compound  space group  method  m*_cond (electrons, HSE06 bands) [m₀]
Cu2GaAlTe4  I-4  a thermal average over PBEsol's bands (fitted to HSE06's, with spin-orbit coupling)  0.280